Computed values

compound  symmetry  functional  result
Li₂Mg₂RhPdZn₂  P4̄m2  DFT-r2SCAN  nearest neighbours (Li–Zn) 2.64 Å; nearest neighbours (Rh–Zn) 2.64 Å; nearest neighbours (Li–Mg) 2.66 Å; nearest neighbours (Mg–Pd) 2.68 Å
B2 LuZn  Pm3̄m  DFT-r2SCAN  nearest neighbours (Lu–Zn) 3.00 Å
SrNiPdGa₂  I4̄m2  DFT-r2SCAN  nearest neighbours (Ni–Ga) 2.45 Å; nearest neighbours (Pd–Ga) 2.45 Å; nearest neighbours (Sr–Ga) 3.36 Å
CeClF₃  C2/m  DFT-r2SCAN  nearest neighbours (Ce–F) 2.20 Å; nearest neighbours (Ce–Cl) 2.68 Å
Pt₇GaGe₂  I4/mmm  DFT-r2SCAN  nearest neighbours (Pt–Ge) 2.51 Å; nearest neighbours (Pt–Ga) 2.78 Å; nearest neighbours (Pt–Pt) 2.78 Å
SrCoAs₂  Cmcm  DFT-r2SCAN  nearest neighbours (Co–As) 2.30 Å; nearest neighbours (Sr–As) 3.23 Å
Ba2V2O5  P4/mmm  r2SCAN+U  nearest neighbours (V–O) 1.94 Å; nearest neighbours (Ba–O) 2.75 Å
Sn₃Te₂S  C2/c  r2SCAN+rVV10  nearest neighbours (Sn–S) 2.85 Å; nearest neighbours (Sn–Te) 3.05 Å